Simulation summary

crystal & space group & method & result \\
\hline
Mo1 Pd1 Ti1 Zr1 & P4mm, No. 99 & PBEsol & conventional cell volume 66.55 Å³; number of formula units Z 1; volume per atom 16.64 Å³ \\
Li1 Pb2 Te4 Y1 & P2/m, No. 10 & r2SCAN+rVV10 & conventional cell volume 251.4 Å³; number of formula units Z 1 \\
Al3 Cu2 Pd1 Zr3 & P-62m, No. 189 & r2SCAN & conventional cell volume 152.1 Å³; number of formula units Z 1 \\
Ge1 Se1 Te1 & P2₁/m, No. 11 & r2SCAN+rVV10 & conventional cell volume (6 atoms) 161.5 Å³ \\
Al1 In2 P1 Sb2 & P1, No. 1 & LDA & conventional cell volume 171.7 Å³; number of formula units Z 1; volume per atom 28.62 Å³ \\
ScNi2 & Fd-3m & SevenNet-l3i5 (machine-learned potential) & conventional cell volume 328.2 Å³; number of atoms in the cell 24 \\
Ir1 Li5 Mg1 Ni2 O10 Sc1 & C2, No. 5 & r2SCAN & conventional cell volume 359.6 Å³; number of atoms in the cell 40; volume per atom 8.990 Å³ \\
Al1 Ga7 S8 & P3m1, No. 156 & BEEF-vdW & conventional cell volume 376.9 Å³; number of formula units Z 1 \\
Hf3 N3 Ta1 & R3m, No. 160 & HSE06 & conventional cell volume (hexagonal axes, 21 atoms) 270.7 Å³ \\
N6 Nb4 Ta1 Ti1 & P-6m2, No. 187 & HSE06 & conventional cell volume (12 atoms) 123.3 Å³ \\
Be1 Cu2 Ge1 S4 & I-4, No. 82 & PET-OMat-S+D3(BJ) (machine-learned potential) & conventional cell volume (16 atoms) 268.7 Å³ \\
Sr2CaSb2 & Cmc21 & PBEsol & conventional cell volume 719.9 Å³; number of atoms in the cell 20 \\
Li2In2SiSe6 & Cc & SCAN & conventional cell volume 1129 Å³; number of formula units Z 4 \\
Br1 C3 N1 & P2₁/m, No. 11 & SCAN+rVV10 & conventional cell volume 179.2 Å³; number of formula units Z 2; volume per atom 17.92 Å³ \\
RbLuO2 & R-3m & r2SCAN & conventional cell volume (hexagonal axes) 194.9 Å³; number of formula units Z 3; volume per atom 16.24 Å³ \\
Ga3 In1 O6 & Cm, No. 8 & SevenNet-l3i5 (machine-learned potential) & conventional cell volume 236.2 Å³; number of formula units Z 2; volume per atom 11.81 Å³ \\